r²SCAN+rVV10 predicts that LaAgP2Se6 (P-31c) has a P-site Vzz of -0.167 ×10²¹ V/m², an electric field gradient asymmetry η at the phosphorus nucleus of 0.00, a Se-site Vzz of 44.7 ×10²¹ V/m² and an electric field gradient asymmetry η at the selenium nucleus of 0.18. r2SCAN predicts that the Sr-Pt-Ag compound Sr4PtAg (C2/c, no. 15) has a density of states at the Fermi level with spin-orbit coupling of 0.61 per eV per atom. r²SCAN+rVV10 predicts that CuSr2O2Br2 (I4/mmm, no. 139) has a compression modulus of 45 GPa. r2SCAN predicts that CaMg5Sn6 (C2/m) has a Ca-site Vzz of -1.09 ×10²¹ V/m², an electric field gradient asymmetry η at the calcium nucleus of 0.13, a magnitude of the Ca quadrupole coupling constant of 1.07 MHz and a highest NQR transition frequency for Ca of 0.230 MHz.